Calculated properties

r2SCAN predicts that Ni2Rh4IrPt2 (C2/m) has a Ni-site Vzz of 0.93 ×10²¹ V/m², a Ni quadrupolar coupling magnitude of 3.66 MHz and a maximum nickel nuclear quadrupole resonance (NQR) frequency of 1.83 MHz.